Computed values

Task: estimate the GGA-PBEsol result for AlGaNP (space group P3m1, #156).
Answer: lowest ω_opt(Γ) (< 0 if imaginary) 66.00 cm⁻¹

Q: What does r²SCAN+rVV10 give for Zr6Ba2PCl17 (space group I4/m, #87)?
A: The Cl 3p electron count per atom (filled states) is 5.5 and the VBM-referenced center of mass of the occupied Cl 3p partial DOS is -5.70 eV.

Task: estimate the r²SCAN result for VPtAl2 (space group P4/mmm).
Answer: bare Drude plasma energy 4.14 eV, minimum unscreened ħω_p over polarizations 3.52 eV, energy of the lowest plasmon mode 19.35 eV, total solar absorptance of an opaque surface 48 %, light transmittance τv of a 10 nm layer 32 % and hyperbolic bandwidth 0.00 eV

Task: estimate the r²SCAN+rVV10 result for K2CaThSe4 (potassium calcium thorium selenide) (space group P2/m, #10).
Answer: electron DOS effective mass 1.0 m₀, 300 K effective density of conduction-band states NC 2.6e+19 per cm³, energy separation between the two lowest conduction bands 0.83 eV, hole effective mass mh* 1.5 m₀, valence-band density-of-states effective mass 2.5 m₀ and NV (300 K) 1e+20 per cm³